Computed values

r²SCAN gives K$_{2}$CdP$_{2}$O$_{7}$ (space group #15) a hole mass (at 4° from a) of 2.1 m_e, a hole mass (along b) of 4.4 m_e and a hole mass (at 4° from the normal to the ab plane) of 6.9 m_e.